First-principles data

K2ZrTe3 (space group P21/c)
functional: strained cells' stresses (r²SCAN+rVV10)
longitudinal modulus M passed to AMSET: 27 GPa

cubic HgRa₂Sn (space group Fm3̄m), temperature: 600, bands: hse06, carriers: holes, doping: 19
functional: strained cells' stresses (r²SCAN)
longitudinal modulus M passed to AMSET: 48 GPa

tetragonal silver gallium telluride (AgGaTe₂) (space group I4̄2d), temperature: 600, bands: hse06, carriers: holes, doping: 19
functional: strained cells' stresses (r²SCAN)
longitudinal modulus M passed to AMSET: 70 GPa

PdSeS (space group P212121), temperature: 900, bands: hse06, carriers: electrons, doping: 19
functional: strained cells' stresses (r²SCAN+rVV10)
longitudinal modulus M passed to AMSET: 81 GPa

rhombohedral ordered Mg₀.₅Cd₀.₅SnO₃ (space group R3), temperature: 300, bands: hse06, carriers: electrons, doping: 19
functional: strained cells' stresses (r²SCAN)
longitudinal modulus M passed to AMSET: 240 GPa

beta-platinum(II) iodide (space group P2₁/c)
functional: strained cells' stresses (r²SCAN)
longitudinal modulus M passed to AMSET: 21 GPa

Tl2CdSnTe4 (space group I-42m)
functional: strained cells' stresses (r²SCAN+rVV10)
longitudinal modulus M passed to AMSET: 46 GPa